Simulation summary

tetragonal CoSc2 (I4/mcm, No. 140) by BLYP → unit-cell volume (12 atoms) 229.4 Å³
Ba3SnCl8 (I4/mmm) by r2SCAN+rVV10 → unit-cell volume (24 atoms) 740.9 Å³, volume per atom 30.87 Å³